Compound & Symmetry & Functional & Result \\
\hline
FeRhI6 & #162 & r2SCAN+U+rVV10 & nearest neighbours (Rh–I) 2.69 Å; nearest neighbours (Fe–I) 2.77 Å \\
Na5AgAs2 & #194 & r2SCAN+rVV10 shifted to the HSE06 gap & computed onset above band gap 0.60 eV; onset of direct absorption at 10 per μm 2.11 eV; direct absorption at 589 nm 9.9 per μm; efficiency of an ideal solar cell 0.5 μm thick by direct absorption 18.4 % \\